HSE12s run on C3 N1 Nb2 Ti2 [#65] finished: volume of the conventional unit cell (16 atoms) = 165.3 Å³, volume per atom = 10.33 Å³
DFT-PBEsol run on chalcopyrite zinc germanium arsenide finished: volume of the unit cell (16 atoms) = 359.0 Å³, volume per atom = 22.44 Å³
r2SCAN+rVV10 run on Br2 O2 Sr1 [#12] finished: unit cell volume = 299.2 Å³, number of formula units Z = 2
DFT-PBE run on L10 NiPt finished: unit-cell volume = 26.78 Å³, number of formula units Z = 1
DFT-r2SCAN run on Mn2Co3Si [Cmmm] finished: volume of the unit cell = 267.6 Å³, number of atoms in the cell = 24
PBE+SOC run on rock-salt mercury telluride [#225] finished: unit cell volume = 221.2 Å³, number of atoms in the cell = 8
DFT-r2SCAN run on N1 Zn1 Zr1 [#156] finished: conventional cell volume = 90.72 Å³, number of formula units Z = 2, volume per atom = 15.12 Å³
DFT-r2SCAN run on RbLiLa2O4 [Cmcm] finished: cell volume (32 atoms) = 552.3 Å³
PET-MAD-S 1.6 (machine-learned potential) run on N2 Ru1 Ta1 [#156] finished: unit cell volume (4 atoms) = 49.88 Å³
DFT-r2SCAN run on B2 Ba1 Ca1 O5 [#5] finished: cell volume V (Z = 2) = 243.7 Å³
DFT-HSE06 run on C1 N2 Zr6 [#162] finished: unit-cell volume = 149.6 Å³, number of atoms in the cell = 9
DFT-r2SCAN run on Ag1 Ir1 Mg3 [#63] finished: conventional cell volume = 341.8 Å³, number of atoms in the cell = 20
MACE-MPA-0 (machine-learned potential) run on Pb1 S1 Sn1 Te1 [#160] finished: unit cell volume (hexagonal axes) = 366.9 Å³, number of atoms in the cell = 12
PET-MAD-S 1.6 (machine-learned potential) run on Br3 Cl1 K4 [#65] finished: conventional cell volume (16 atoms) = 486.5 Å³
DFT-PBE run on SnGeSi2O8 [I-4m2] finished: unit-cell volume = 251.2 Å³, number of atoms in the cell = 24
MACE-MPA-0 (machine-learned potential) run on Ru3 Sb1 [#221] finished: volume of the conventional unit cell = 61.73 Å³, number of atoms in the cell = 4
HSEsol run on WN2 (tungsten dinitride) [#181] finished: unit cell volume (Z = 3) = 183.4 Å³
PET-MAD-S 1.6+D3(BJ) (machine-learned potential) run on Ba1 Hg1 Rb1 Sb1 [#216] finished: volume of the conventional unit cell (16 atoms) = 593.0 Å³
PET-OMat-S (machine-learned potential) run on Ta4 V1 [#87] finished: cell volume = 173.8 Å³, number of atoms in the cell = 10
DFT-r2SCAN run on AlB2-type TaB2 [P6/mmm] finished: volume of the unit cell = 27.33 Å³, number of atoms in the cell = 3
DFT-PBE run on Ta1 W1 [#65] finished: unit cell volume (4 atoms) = 68.12 Å³
r2SCAN+U run on F8 Na2 V3 [#12] finished: unit cell volume (Z = 2) = 351.5 Å³
DFT-r2SCAN run on Mo1 N4 Y2 [#74] finished: unit cell volume (Z = 8) = 808.1 Å³
r2SCAN+rVV10 run on P2 S6 Ti1 [#43] finished: cell volume (Z = 8) = 1784 Å³
DFT-r2SCAN run on Hf4 Si1 Sn1 [#124] finished: unit-cell volume = 243.6 Å³, number of atoms in the cell = 12
DFT (LDA) run on C2 Y3 [#166] finished: volume of the unit cell (hexagonal axes) = 300.1 Å³, number of formula units Z = 3, volume per atom = 20.01 Å³
DFT-r2SCAN run on In1 O4 Ti4 [#12] finished: unit cell volume (Z = 4) = 415.1 Å³
rVV10 run on B1 N2 Sc1 [#12] finished: volume of the unit cell (Z = 4) = 152.3 Å³
DFT-r2SCAN run on tetragonal rutile vanadium dioxide finished: volume of the unit cell = 58.34 Å³, number of atoms in the cell = 6
r2SCAN+D4 run on fluorite-type titanium hydride finished: conventional cell volume (12 atoms) = 84.60 Å³
vdW-DF3-opt2 run on C7H9N [#43] finished: cell volume V (136 atoms) = 1197 Å³, volume per atom = 8.800 Å³
DFT-r2SCAN run on Co2 Ni2 Te5 [#2] finished: volume of the conventional unit cell = 360.9 Å³, number of formula units Z = 2